Q: What does r2SCAN give for hexagonal Ti4AlGaC2 (P-6m2)?
A: The conventional cell volume is 110.1 Å³ and the number of formula units Z is 1.

Q: What does r2SCAN give for orthorhombic BaCu2S2?
A: The volume of the conventional unit cell is 385.2 Å³ and the number of formula units Z is 4.

Task: estimate the rVV10 result for orthorhombic C3H5P3O8 (Cmc21).
Answer: unit cell volume 775.5 Å³, number of formula units Z 4 and volume per atom 10.20 Å³

Task: estimate the HSE06 result for monoclinic Zr3TiSn4O12 (Pm).
Answer: volume of the conventional unit cell 282.2 Å³ and number of formula units Z 1

Q: What does r2SCAN give for tetragonal Mn2GeSe4 (I-42m) (remark: doubtful: it relaxed to a cell whose proportions differ from the given one's by over 8%)?
A: The unit-cell volume (Z = 2) is 369.2 Å³ and the volume per atom is 26.37 Å³.

Q: What does r2SCAN give for tetragonal SiSn (I-4m2)?
A: The unit cell volume is 86.22 Å³ and the number of atoms in the cell is 4.

Task: estimate the SevenNet-0 (machine-learned potential) result for MnSi2 (P6422).
Answer: unit cell volume (9 atoms) 104.1 Å³

Task: estimate the r²SCAN+rVV10 result for monoclinic C12H18CuN4O4 (P21).
Answer: cell volume (Z = 2) 656.0 Å³

Task: estimate the rev-vdW-DF2 result for TaSn2PtTe8 (P3m1).
Answer: unit cell volume (12 atoms) 346.1 Å³ and volume per atom 28.85 Å³

Q: What does PET-OMAD-S (machine-learned potential) give for C14 TaCo2 (P63/mmc)?
A: The cell volume is 146.2 Å³ and the number of formula units Z is 4.

Task: estimate the PBEsol result for rhombohedral Sn2GeSi (R3m).
Answer: volume of the conventional unit cell (hexagonal axes) 331.9 Å³, number of atoms in the cell 12 and volume per atom 27.66 Å³

Task: estimate the r2SCAN result for orthorhombic Ta3Fe3Ni3Al2Ga (Imm2).
Answer: unit cell volume 315.5 Å³ and number of formula units Z 2